Simulation summary

r²SCAN+D3(BJ) run on trigonal W3VSe7Te in P3m1 finished: unit cell volume (12 atoms) = 252.1 Å³
r²SCAN+rVV10 run on BaCaBi3 in Pnna finished: unit cell volume (Z = 4) = 697.8 Å³
CHGNet 0.3.0 (machine-learned potential) run on trigonal Ni2CuO3 in P-3m1 finished: unit cell volume (Z = 1) = 57.12 Å³
revPBE run on cubic perovskite PbSnO3 in Pm-3m finished: unit cell volume = 73.30 Å³, number of formula units Z = 1, volume per atom = 14.66 Å³
HSE06 hybrid DFT run on rhombohedral Al2B2P3Sb in R3m finished: unit cell volume (hexagonal axes, 24 atoms) = 423.1 Å³
r2SCAN meta-GGA run on hexagonal WZnN2 in P63/mmc finished: unit cell volume = 79.60 Å³, number of formula units Z = 2
SevenNet-0 (machine-learned potential) run on rhombohedral NbKO3 in R-3 finished: unit cell volume (hexagonal axes) = 476.7 Å³, number of formula units Z = 6, volume per atom = 15.89 Å³
r2SCAN meta-GGA run on BeNaAgSiSe4 in I-4 finished: unit cell volume (Z = 2) = 368.0 Å³
r2SCAN meta-GGA run on monoclinic K2PtC4N4Cl2 in P21/c finished: unit cell volume = 524.4 Å³, number of atoms in the cell = 26
GGA-PBE run on monoclinic Se in C2/m finished: unit cell volume (6 atoms) = 138.9 Å³
r2SCAN meta-GGA run on triclinic ordered Cs0.5K0.5TlO in P-1 finished: unit cell volume = 319.0 Å³, number of atoms in the cell = 12
r2SCAN meta-GGA run on trigonal BiPt5La2 in P-3m1 finished: unit cell volume = 181.9 Å³, number of atoms in the cell = 8
PET-OMat-S (machine-learned potential) run on orthorhombic W2C in Pnma finished: unit cell volume (Z = 4) = 151.8 Å³
PET-OMat-S (machine-learned potential) run on monoclinic CrTi2N3 in C2/m finished: unit cell volume (12 atoms) = 111.8 Å³, volume per atom = 9.320 Å³
r²SCAN+rVV10 run on pyrite-type MgTe2 in Pa-3 finished: unit cell volume (Z = 4) = 349.9 Å³
r²SCAN+rVV10 run on AgBi2S3Br in P21/m finished: unit cell volume = 354.5 Å³, number of formula units Z = 2
r2SCAN meta-GGA run on orthorhombic Ir3W5Nb8 in Pmmm finished: unit cell volume (Z = 1) = 266.4 Å³, volume per atom = 16.65 Å³
GGA-PBEsol run on orthorhombic W2Ta2C3N in Fmm2 finished: unit cell volume (32 atoms) = 340.5 Å³
HISS run on cubic RhCoNb6 in Pm-3 finished: unit cell volume (8 atoms) = 130.4 Å³
MACE-MPA-0 (machine-learned potential) run on cubic Mn4C in Pm-3m finished: unit cell volume (5 atoms) = 53.60 Å³, volume per atom = 10.72 Å³
r²SCAN+rVV10 run on triclinic C11H14ClNO3S in P-1 finished: unit cell volume = 618.1 Å³, number of formula units Z = 2
GGA-PBE run on rock-salt CdTe in Fm-3m finished: unit cell volume = 230.4 Å³, number of atoms in the cell = 8
vdW-DF2 run on tetragonal GaPd6Mg in P4/mmm finished: unit cell volume (Z = 1) = 134.9 Å³
r²SCAN+rVV10 run on monoclinic VPuCsS4 in P21/m finished: unit cell volume = 378.8 Å³, number of formula units Z = 2, volume per atom = 27.06 Å³